Computed values

We ran MACE-MPA-0 (machine-learned potential) on monoclinic LiSbTe₂ [C2, no. 5] and found that its unit-cell volume is 924.1 Å³ and its number of atoms in the cell is 32.

When hexagonal MgMoN₂ [P6₃mc, no. 186] is calculated with DFT-LDA, the cell volume is 83.68 Å³ and the number of formula units Z is 2.

We ran r2SCAN+rVV10 on tetragonal Hf₃Ni₂Pd [P4/mmm, no. 123] and found that its cell volume V is 98.26 Å³, its number of atoms in the cell is 6 and its volume per atom is 16.38 Å³.

We ran r2SCAN+rVV10 on CsK2At3 [P-3m1] and found that its volume of the conventional unit cell is 303.1 Å³ and its number of formula units Z is 1.

We ran GGA-PBEsol on tetragonal LaO₆Sc₂Y [I-42m, no. 121] and found that its cell volume V is 251.1 Å³, its number of atoms in the cell is 20 and its volume per atom is 12.55 Å³.

When tetragonal CS₂Si₂ [I-4m2, no. 119] is calculated with HSE06+D3, the unit-cell volume is 157.0 Å³ and the number of atoms in the cell is 10.

When ZrHfO4 [P-4m2] is calculated with PW91, the cell volume V is 68.18 Å³, the number of formula units Z is 1 and the volume per atom is 11.36 Å³.

We ran HSE on tetragonal AgAl₃In₄ [P4/mmm, no. 123] and found that its conventional cell volume is 170.6 Å³ and its number of formula units Z is 1.